GFN1-xTB (tight binding) predicts that W<sub>7</sub>Ta in P4/mmm has a unit cell volume (Z = 1) of 132.8 Å³.
r2SCAN+U gives Pu<sub>7</sub>GeBr<sub>12</sub> in R-3 a unit cell volume (hexagonal axes, Z = 3) of 2198 Å³ and a volume per atom of 36.63 Å³.
r2SCAN+rVV10 predicts that Ra5TeS4 in C2/m has a conventional cell volume of 755.4 Å³ and a number of atoms in the cell of 20.
SevenNet-l3i5 (machine-learned potential) gives InGaO3 in R3c a volume of the conventional unit cell (hexagonal axes, Z = 6) of 345.2 Å³.
DFT-PBEsol predicts that AgMo in P-6m2 has a volume of the conventional unit cell (Z = 1) of 31.72 Å³.
DFT-HSE06 predicts that In<sub>5</sub>PBi<sub>2</sub>Sb<sub>2</sub> in C2/m has a unit cell volume of 576.3 Å³ and a number of formula units Z of 2.
DFT-PBEsol predicts that Zn<sub>2</sub>CdO<sub>3</sub> in P3m1 has a cell volume V (Z = 2) of 158.1 Å³.
DFT-PBEsol predicts that Pt<sub>8</sub>Re in I4/mmm has a cell volume (Z = 2) of 269.2 Å³.
PET-OMat-S (machine-learned potential) gives Sn<sub>3</sub>Mg<sub>4</sub> in Immm a unit-cell volume of 333.5 Å³, a number of atoms in the cell of 14 and a volume per atom of 23.82 Å³.
r2SCAN+rVV10 predicts that SrBi2Se4 in Pnma has a volume of the conventional unit cell (28 atoms) of 816.8 Å³ and a volume per atom of 29.17 Å³.
rigid-ion Morse (force field) predicts that SnTi<sub>3</sub>Mg<sub>2</sub>O<sub>10</sub> in Cm has a cell volume V of 382.9 Å³ and a number of formula units Z of 2.
PET-MAD-S 1.6 (machine-learned potential) gives GeSi<sub>5</sub> in Amm2 a cell volume (Z = 4) of 494.0 Å³.
DFT-HSE06 gives AlGaZnSc in Pmmm a unit cell volume of 67.47 Å³, a number of formula units Z of 1 and a volume per atom of 16.87 Å³.
DFT-r2SCAN gives GaZn<sub>4</sub> in P-3m1 a unit cell volume of 74.50 Å³, a number of formula units Z of 1 and a volume per atom of 14.90 Å³.
PET-OMat-S+D3(BJ) (machine-learned potential) gives MgGeN<sub>2</sub> in P2<sub>1</sub>/c a unit-cell volume of 198.7 Å³ and a number of atoms in the cell of 16.
DFT-r2SCAN predicts that Sn<sub>3</sub>Cu<sub>2</sub>Ca<sub>2</sub> in Cmcm has a unit cell volume of 646.0 Å³ and a number of formula units Z of 4.
DFT-r2SCAN gives Au<sub>2</sub>GeO<sub>3</sub> in Cc a volume of the unit cell (24 atoms) of 368.0 Å³.
MACE-MPA-0 (machine-learned potential) gives MnIr2Ni6 in P-1 (remark: not the ground state) a conventional cell volume (9 atoms) of 108.9 Å³.
PET-MAD-S 1.6+D3(BJ) (machine-learned potential) gives antifluorite Rb<sub>2</sub>Se a conventional cell volume (Z = 4) of 505.7 Å³ and a volume per atom of 42.14 Å³.
DFT-r2SCAN gives Bi2WO6 in C2/c a volume of the unit cell (72 atoms) of 1067 Å³ and a volume per atom of 14.82 Å³.
MS0 predicts that LiRbI<sub>2</sub>O<sub>6</sub> in Pm has a conventional cell volume (10 atoms) of 199.7 Å³ and a volume per atom of 19.97 Å³.
DFT (LDA) gives GaSi<sub>5</sub> in P-3m1 a volume of the unit cell of 87.93 Å³ and a number of atoms in the cell of 6.
PET-OMAD-S+D3(BJ) (machine-learned potential) gives PtBr2ClI in C2/m a unit cell volume of 490.0 Å³ and a number of atoms in the cell of 20.
r2SCAN+rVV10 gives β-brass (CuZn) in Pm-3m a volume of the conventional unit cell (Z = 1) of 24.54 Å³ and a volume per atom of 12.27 Å³.